Simulation summary

r²SCAN run on Ca2MgPtO6 (calcium magnesium platinum oxide) [P2_1/c, #14] finished: resistivity–mean free path product along the worst axis = 42.2 ×10⁻¹⁶ Ω m², current spin polarisation P = -99 %
r²SCAN run on HfMn3P2 (hafnium manganese phosphide) [C2/m, #12] finished: resistivity–mean free path product along the worst axis = 34.6 ×10⁻¹⁶ Ω m², current spin polarisation P = -7 %
r²SCAN run on Ti4N3S [P6_3/mmc, #194] finished: resistivity–mean free path product along the worst axis = 22.3 ×10⁻¹⁶ Ω m²
r²SCAN run on intermetallic Ba2MgAg [Cmcm, #63] finished: resistivity–mean free path product along the worst axis = 23.6 ×10⁻¹⁶ Ω m²
r²SCAN run on Sc3AuC (scandium gold carbide) [P-6, #174] finished: resistivity–mean free path product along the worst axis = 19.2 ×10⁻¹⁶ Ω m²
r²SCAN run on LaCo2AlC (lanthanum cobalt aluminum carbide) [Cmcm, #63] finished: resistivity–mean free path product along the worst axis = 41.3 ×10⁻¹⁶ Ω m²
r²SCAN run on Ra3Al2Ge2 (radium aluminum germanide) [Immm, #71] finished: resistivity–mean free path product along the worst axis = 502 ×10⁻¹⁶ Ω m²
r²SCAN+U run on CoTiRuO6 [P-31c] finished: resistivity–mean free path product along the worst axis = 65.8 ×10⁻¹⁶ Ω m², current spin polarisation P = -100 %
r²SCAN run on Sc5Te (scandium telluride) [Cm, #8] finished: resistivity–mean free path product along the worst axis = 107 ×10⁻¹⁶ Ω m², current spin polarisation P = 4 %
r²SCAN run on Zr4SnSb7 [Pm] finished: resistivity–mean free path product along the worst axis = 213 ×10⁻¹⁶ Ω m²
r²SCAN run on intermetallic Cr3Rh2Ir3 [Immm, #71] finished: resistivity–mean free path product along the worst axis = 16.1 ×10⁻¹⁶ Ω m², current spin polarisation P = 18 %
r²SCAN run on intermetallic CaLa8Ir4 [C2/m, #12] finished: resistivity–mean free path product along the worst axis = 43.1 ×10⁻¹⁶ Ω m²
r²SCAN run on LaCoSb [Cmcm] finished: resistivity–mean free path product along the worst axis = 44.3 ×10⁻¹⁶ Ω m²
r²SCAN run on Rh2Ir3Pt2 [Cmmm] finished: resistivity–mean free path product along the worst axis = 9.46 ×10⁻¹⁶ Ω m²
r²SCAN run on intermetallic Co3Ir5 [C2/c, #15] finished: resistivity–mean free path product along the worst axis = 13.2 ×10⁻¹⁶ Ω m², current spin polarisation P = -52 %
r²SCAN run on intermetallic Ti6Ga3Al [P2_1/m, #11] finished: resistivity–mean free path product along the worst axis = 49.6 ×10⁻¹⁶ Ω m², current spin polarisation P = 18 %